HoPt [Cmcm] by DFT (PBEsol) → line resistivity at 8 nm linewidth and 300 K (square cross-section) 17.9 μΩ·cm